First-principles data

HSE06 run on CdInLiO₃ in #12 finished: calculated band gap = 2.55 eV